Simulation summary

Hf₃ZrBN₃ (space group Pm3̄m, no. 221) by r2SCAN meta-GGA => conventional cell volume (Z = 1) 97.84 Å³, volume per atom 12.23 Å³
SnO2 (space group P6222) by DFT (PBE) => unit-cell volume (Z = 3) 209.3 Å³